Calculated properties

Compound; Case; Functional; Remark; Result
a-O60Al40; Zn replacing Al; hybrid DFT (HSE06); "this method failed its lab check; a learned potential made the glass"; standard deviation of the (0/-1) trap level above EV among sites 0.17 eV
a-Al50N50; H interstitial; hybrid DFT (HSE06); "this method failed its lab check in oxides; a learned potential made the glass"; standard deviation of the (+1/-1) trap level above EV among sites 0.26 eV
a-O66.67Hf33.33; C interstitial; hybrid DFT (HSE06); "this method failed its lab check; a learned potential made the glass; often metastable"; "standard deviation of the (+1/0) trap level above EV among sites 0.36 eV; standard deviation of the (0/-1) trap level above EV among sites 0.29 eV; standard deviation of the (+1/-1) trap level above EV among sites 0.18 eV; standard deviation of the (-1/-3) trap level above EV among sites 0.33 eV"
a-N57.14Si42.86; Pb replacing Si; hybrid DFT (HSE06); "this method failed its lab check in oxides; a learned potential made the glass"; "standard deviation of the (0/-1) trap level above EV among sites 0.64 eV; standard deviation of the (-1/-2) trap level above EV among sites 0.37 eV; standard deviation of the (0/-2) trap level above EV among sites 0.38 eV"